When La2Pd6Cu in C2/m, No. 12 is calculated with r²SCAN, the average Bader charge of La is 1.57 e, the average Bader charge of Pd is -0.52 e and the average Bader charge of Cu is -0.02 e. When Sr3NiScO6 in C2/c, No. 15 is calculated with r²SCAN+U, the average Bader charge of Sr is 1.58 e, the average Bader charge of Ni is 1.34 e, the average Bader charge of Sc is 2.01 e and the average Bader charge of O is -1.35 e. When Y3Sc in Pmm2 is calculated with r²SCAN, the average Bader charge of Y is 0.18 e. When PaSiO4 in I41/amd, No. 141 is calculated with r²SCAN, the average Bader charge of Pa is 2.80 e, the average Bader charge of Si is 3.31 e and the average Bader charge of O is -1.53 e. When Ba3Ag9Ga2 in Immm, No. 71 is calculated with r²SCAN, the average Bader charge of Ba is 1.25 e, the average Bader charge of Ag is -0.41 e and the average Bader charge of Ga is -0.02 e. We ran r²SCAN+rVV10 on Ba4GaBi4 in P42/nmc, No. 137 and found that its average Bader charge of Ba is 1.28 e, its average Bader charge of Ga is 0.02 e and its average Bader charge of Bi is -1.28 e. When MgPd3B in C2 is calculated with r²SCAN, the average Bader charge of Mg is 1.61 e, the average Bader charge of Pd is -0.56 e and the average Bader charge of B is 0.08 e. We ran r²SCAN on SrSi6N8 in Imm2 and found that its average Bader charge of Sr is 1.65 e, its average Bader charge of Si is 2.92 e and its average Bader charge of N is -2.40 e. We ran r²SCAN on K3Bi2V3O12 in C2/c, No. 15 and found that its average Bader charge of K is 0.88 e, its average Bader charge of Bi is 2.07 e, its average Bader charge of V is 2.25 e and its average Bader charge of O is -1.12 e. When AuAlTe2 in P42/m, No. 84 is calculated with r²SCAN+rVV10, the average Bader charge of Au is -0.26 e, the average Bader charge of Al is 1.98 e and the average Bader charge of Te is -0.86 e. When NaGaBr4 in Pnma, No. 62 is calculated with r²SCAN+rVV10, the average Bader charge of Na is 0.89 e, the average Bader charge of Ga is 1.40 e and the average Bader charge of Br is -0.57 e. We ran r²SCAN on Sr8Ga16S31 in P1 and found that its average Bader charge of Sr is 1.59 e, its average Bader charge of Ga is 1.26 e and its average Bader charge of S is -1.06 e. We ran r²SCAN on W5Ir6Pt in Immm and found that its average Bader charge of W is 0.99 e, its average Bader charge of Ir is -0.74 e and its average Bader charge of Pt is -0.54 e. When VCuSi2 in P4/nmm, No. 129 is calculated with r²SCAN, the average Bader charge of V is 0.89 e, the average Bader charge of Cu is -0.22 e and the average Bader charge of Si is -0.34 e. When Nd2Ni2Al in Immm, No. 71 is calculated with r²SCAN, the average Bader charge of Nd is 1.21 e, the average Bader charge of Ni is -1.35 e and the average Bader charge of Al is 0.28 e. When MgCu2P4 in Fddd, No. 70 is calculated with r²SCAN, the average Bader charge of Mg is 1.62 e, the average Bader charge of Cu is 0.32 e and the average Bader charge of P is -0.56 e. When ZrRhCu4 in F-43m, No. 216 is calculated with r²SCAN, the average Bader charge of Zr is 1.69 e, the average Bader charge of Rh is -0.77 e and the average Bader charge of Cu is -0.23 e. We ran r²SCAN+rVV10 on SnTe2Se6 in C2/m, No. 12 and found that its average Bader charge of Sn is 1.34 e, its average Bader charge of Te is 0.89 e and its average Bader charge of Se is -0.52 e. When YScNi2Si4 in Amm2 is calculated with r²SCAN, the average Bader charge of Y is 1.68 e, the average Bader charge of Sc is 1.61 e, the average Bader charge of Ni is -1.11 e and the average Bader charge of Si is -0.27 e. When Ba4Ag6F19 in I23 is calculated with r²SCAN, the average Bader charge of Ag is 1.17 e, the average Bader charge of Ba is 1.75 e and the average Bader charge of F is -0.74 e. We ran r²SCAN+rVV10 on LaIBr2 in Cmcm and found that its average Bader charge of La is 1.98 e, its average Bader charge of I is -0.60 e and its average Bader charge of Br is -0.69 e. When InHfTaO6 in P-31c, No. 163 is calculated with r²SCAN, the average Bader charge of In is 2.06 e, the average Bader charge of Hf is 2.69 e, the average Bader charge of Ta is 3.00 e and the average Bader charge of O is -1.29 e. When Hf3In3Al2 in P-62m, No. 189 is calculated with r²SCAN, the average Bader charge of Hf is 0.91 e, the average Bader charge of In is -0.48 e and the average Bader charge of Al is -0.64 e. When Sc6O2N in R-3, No. 148 is calculated with r²SCAN, the average Bader charge of Sc is 0.91 e, the average Bader charge of O is -1.57 e and the average Bader charge of N is -2.13 e.